Computed values

According to r2SCAN, Ga4NiDy (Cmcm, no. 63) has a reflectance at a wavelength of 450 nm of 60 %, a reflectance at a wavelength of 550 nm of 59 %, a reflectance at a wavelength of 633 nm of 61 % and a reflectance at a wavelength of 650 nm of 61 %.
At the r2SCAN level, AlMg6Ca (Amm2, no. 38) shows a reflectance at a wavelength of 450 nm of 82 %, a reflectance at a wavelength of 550 nm of 81 %, a reflectance at a wavelength of 633 nm of 82 % and a reflectance at a wavelength of 650 nm of 82 %.
According to r2SCAN, Pa3Ru2RhGa3 (P-62m) has a reflectance at a wavelength of 450 nm of 52 %, a reflectance at a wavelength of 550 nm of 51 %, a reflectance at a wavelength of 633 nm of 53 % and a reflectance at a wavelength of 650 nm of 54 %.
According to r2SCAN, Al3AgSc4 (Pmmm, no. 47) has a reflectance at a wavelength of 450 nm of 52 %, a reflectance at a wavelength of 550 nm of 55 %, a reflectance at a wavelength of 633 nm of 57 % and a reflectance at a wavelength of 650 nm of 57 %.
According to r²SCAN+U, MoMn2Sr3O9 (P-3m1, no. 164) has a reflectance at a wavelength of 450 nm of 17 %, a reflectance at a wavelength of 550 nm of 16 %, a reflectance at a wavelength of 633 nm of 22 % and a reflectance at a wavelength of 650 nm of 23 %.
According to r2SCAN, In2Rh3Se2 (R-3m, no. 166) has a reflectance at a wavelength of 450 nm of 40 %, a reflectance at a wavelength of 550 nm of 46 %, a reflectance at a wavelength of 633 nm of 48 % and a reflectance at a wavelength of 650 nm of 50 %.
At the r2SCAN level, Pt5NiSc4 (C2/m, no. 12) shows a reflectance at a wavelength of 450 nm of 51 %, a reflectance at a wavelength of 550 nm of 52 %, a reflectance at a wavelength of 633 nm of 53 % and a reflectance at a wavelength of 650 nm of 54 %.
According to r2SCAN, CoRuGaAl (F-43m) has a reflectance at a wavelength of 450 nm of 44 %, a reflectance at a wavelength of 550 nm of 50 %, a reflectance at a wavelength of 633 nm of 55 % and a reflectance at a wavelength of 650 nm of 55 %.
According to r2SCAN, LaPtGe2 (Cmcm) has a reflectance at a wavelength of 450 nm of 44 %, a reflectance at a wavelength of 550 nm of 47 %, a reflectance at a wavelength of 633 nm of 48 % and a reflectance at a wavelength of 650 nm of 48 %.
At the r2SCAN level, PtRuY2 (P4/mmm, no. 123) shows a reflectance at a wavelength of 450 nm of 43 %, a reflectance at a wavelength of 550 nm of 53 %, a reflectance at a wavelength of 633 nm of 56 % and a reflectance at a wavelength of 650 nm of 57 %.
At the r2SCAN level, ZnMgYLa (P4mm, no. 99) shows a reflectance at a wavelength of 450 nm of 59 %, a reflectance at a wavelength of 550 nm of 57 %, a reflectance at a wavelength of 633 nm of 61 % and a reflectance at a wavelength of 650 nm of 61 %.
According to r2SCAN, GaCuPtCo (F-43m, no. 216) has a reflectance at a wavelength of 450 nm of 55 %, a reflectance at a wavelength of 550 nm of 58 %, a reflectance at a wavelength of 633 nm of 65 % and a reflectance at a wavelength of 650 nm of 66 %.
At the r2SCAN level, AlAg3Sr2 (Cm, no. 8) shows a reflectance at a wavelength of 450 nm of 59 %, a reflectance at a wavelength of 550 nm of 66 %, a reflectance at a wavelength of 633 nm of 63 % and a reflectance at a wavelength of 650 nm of 63 %.
According to r2SCAN, In3Ag2RhMg3 (P-62m, no. 189) has a reflectance at a wavelength of 450 nm of 64 %, a reflectance at a wavelength of 550 nm of 61 %, a reflectance at a wavelength of 633 nm of 60 % and a reflectance at a wavelength of 650 nm of 61 %.
According to r2SCAN, Ru2Sr2P2N (C2/m, no. 12) has a reflectance at a wavelength of 450 nm of 41 %, a reflectance at a wavelength of 550 nm of 45 %, a reflectance at a wavelength of 633 nm of 46 % and a reflectance at a wavelength of 650 nm of 46 %.
According to r²SCAN+U, Ti2LaBaO6 (P4/mmm, no. 123) has a reflectance at a wavelength of 450 nm of 12 %, a reflectance at a wavelength of 550 nm of 11 %, a reflectance at a wavelength of 633 nm of 9 % and a reflectance at a wavelength of 650 nm of 8 %.